Q: What does r2SCAN + SOC give for cubic NbFe5 in F-43m, no. 216?
A: The local orbital moment on Nb for spin quantisation along the a axis is -0.019 Bohr magnetons.

Task: estimate the r2SCAN + SOC result for rhombohedral Sc2Ru3Zn in R-3m, no. 166.
Answer: m_orb(Sc) for M ∥ c -0.001 Bohr magnetons and local orbital moment on Sc for spin quantisation along the a axis -0.005 Bohr magnetons

Q: What does r2SCAN + SOC give for Fr2AgMoCl6 in Fm-3m?
A: The m_orb(Mo) for M ∥ c is -0.061 Bohr magnetons and the local orbital moment on Mo for spin quantisation along the a axis is -0.061 Bohr magnetons.